Simulation summary

* Zn2TeSe (I-42d): r2SCAN+rVV10 (s11 + s12) at T = 0 K 13.7 1/TPa, elastic compliance constant s13 at T = 0 K -7.95 1/TPa, elastic compliance constant s33 at T = 0 K 21.5 1/TPa
* Nb5W3 (P4/mmm): PET-OMat-S (machine-learned potential) ΔE_f -0.01 eV per atom
* perovskite ZnKF3 (Pm-3m): optB88-vdW a 4.082 angstrom [lab value: a = 4.05 Å]
* Cu3Ca6N5 (P42mc): r2SCAN CBM effective mass 0.70 m_e
* V4SO7 (Cm), far pair: r2SCAN density of electronic states g(E) within roughly 0.4 eV on either side of the Fermi level 0.228 states/eV per atom, degree of spin polarisation around E_F 93.84 %, net spin magnetic moment per cell 8 Bohr magnetons, maximum spin magnetic moment on a single atom 1.228 Bohr magnetons
* Pd5Mg (C2/m): r2SCAN imaginary part of the dielectric constant due to interband transitions at 3 eV 10, imaginary part of the dielectric constant due to interband transitions at 5 eV 5.6
* PbFeSe2O8 (C2/m): r2SCAN+U CBM effective mass 0.62 m_e
* Ta4NpO12 (I4/mmm): r2SCAN shifted to the HSE06 gap n_o(589 nm) 2.07, real part of the refractive index for E ∥ c at 589 nm 2.24
* AlCuRuSc (Pmmm): r2SCAN Drude plasma frequency 5.62 eV, rms Fermi velocity ⟨v_F²⟩^(1/2) 6.21 ×10⁵ m/s, ρ·λ 10.3 ×10⁻¹⁶ Ω m², smallest principal plasma frequency 4.68 eV, maximum plasma energy ħω_p 6.41 eV, ρλ product along the best axis 8.42 ×10⁻¹⁶ Ω m²
* Y2Ni5Zn5 (Pmmm): r2SCAN absorption cross section per unit volume of a small sphere in water from 400 to 700 nm 21 μm²/μm³, absorption cross section per unit volume of a small sphere in water from 700 to 1350 nm 5.4 μm²/μm³
* Ti2CaSrO6 (Pmc21): r2SCAN highest thickness-shear piezoelectric coupling K² 36.4 %, maximum e_31,f 5.42 C/m², maximum harvesting FOM (e_31,f)²/(ε_0ε_r) 22.6 GPa
* Sc3Mn2IrSnGe2 (Amm2), +4.5% uniaxial strain along [010]: PBEsol magnetization M 0.65 Bohr magnetons per atom
* InPdHo (P-62m): r2SCAN wavelength at the reflectance minimum 570 nm, reflectivity at the dip wavelength 46 %
* Sc3GeN (P4/mbm): PBEsol atomic volume 16.1 Å3/atom
* Cd3Ir2Ag (P4/mmm): HSE06 lowest q = 0 optical phonon frequency ν_opt (minus sign if imaginary) 75.05 cm^-1
* Zn2In2Ga15 (R-3m): r2SCAN N(E_F) 0.40 per eV per atom
* Ag4Mg5La (P4/mmm): r2SCAN ΔE_f -0.18 eV per atom
* SnLa4Sb2Te (I-4m2): r2SCAN+rVV10 R at λ = 450 nm 35 %, R at λ = 550 nm 36 %, R at λ = 633 nm 35 %, R at λ = 650 nm 35 %
* BiAl3Te6 (P1): r2SCAN+rVV10 crystallographic density D_x 5.34 g/cc, energy relative to competing phases 26 meV per atom, cohesion energy 3.32 eV per atom
* BaxSr1−xZrO3 (x = 0.5)/BaxCa1−xHfO3 (x = 0.5) heterojunction on a (001) Ba0.5Ca0.5HfO3 substrate: a dielectric-dependent hybrid + spin-orbit coupling VBO (Ba0.5Sr0.5ZrO3 relative to Ba0.5Ca0.5HfO3) 0.012 eV, calculated bandgap of Ba0.5Sr0.5ZrO3 5.555 eV, calculated bandgap of Ba0.5Ca0.5HfO3 6.051 eV
* SrFI/In2Se3-oct vdW heterojunction: r2SCAN+rVV10 E_b 10.0 meV/Å², separation between the two sheets 3.71 angstrom, interfacial dipole step ΔV -0.0929 eV
* AlPSSe3 (P1): HSE06 calculated minimum direct band gap 2.758 eV
* Gd5O4(TeO3)2I3 (C2/m): r2SCAN distance to the convex hull 0.0 meV per atom, cohesion energy 5.50 eV per atom, crystallographic density D_x 6.82 g/cc, E_form (SOC) -2.652 eV per atom
* NaAsTeO6 (P-31c): r2SCAN bulk modulus B_0 74 GPa
* TaHfCrO6 (P42nm): r2SCAN+U one-dimensional r.m.s. amplitude of vibration of chromium atoms at 0 K 0.035 angstrom, one-dimensional r.m.s. amplitude of vibration of hafnium atoms at 0 K 0.029 angstrom, one-dimensional r.m.s. amplitude of vibration of tantalum atoms at 0 K 0.027 angstrom, one-dimensional r.m.s. amplitude of vibration of oxygen atoms at 0 K 0.053 angstrom
* Cu2AgPSe4 (I-42m), mobile electrons: HSE06 + spin-orbit coupling peak τ-scaled power factor σS²/τ at 300 K under the constraint abs(S) ≥ 100 μV K⁻¹ 1.4 ×10¹⁰ W/(m K² s), peak τ-scaled power factor σS²/τ at 600 K under the constraint abs(S) ≥ 100 μV K⁻¹ 15 ×10¹⁰ W/(m K² s)
* In4RhYb (Pmma): r2SCAN imaginary part of the dielectric constant due to interband transitions at 0.5 eV 52, imaginary part of the dielectric constant due to interband transitions at 0.75 eV 24, imaginary part of the dielectric constant due to interband transitions at 1 eV 29, imaginary part of the dielectric constant due to interband transitions at 1.25 eV 30, imaginary part of the dielectric constant due to interband transitions at 1.5 eV 34, imaginary part of the dielectric constant due to interband transitions at 2 eV 33
* InMnTlBr4 (P21/m): r2SCAN+U+rVV10 largest sphere-integrated spin magnetic moment 4.38 Bohr magnetons
* MgYLa3 (C2/m): r2SCAN C44 27.9 GPa, C55 21.9 GPa, C66 22.7 GPa, C15 -5.4 GPa, C25 -1.4 GPa, C35 7.0 GPa
* BaTl2Te4 (Cccm): PBEsol atomic volume 37.2 Å3/atom
* TaCa2Na3O6 (Fddd), (001) surface plane, 9.8 Å film: PBEsol calculated band gap 2.82 eV
* Al2SnB2O6F2 (I41/amd), Mg replacing Al: r2SCAN with HSE06 band edges (remark: further charges may be stable) ZPL of the conduction-band-to-defect transition (initial charge state 0) 3.68 eV, reorganisation energy λ for electron capture by a centre of charge 0 1.19 eV, mean phonon energy ħω for electron capture at q = 0 66 meV, Huang–Rhys factor S (lower bound, electron capture, q = 0) 18.0, classical ΔE_b for nonradiative electron capture at charge 0 1.31 eV, photoluminescence peak energy for radiative recombination of a conduction-band electron with the defect in charge state 0 2.49 eV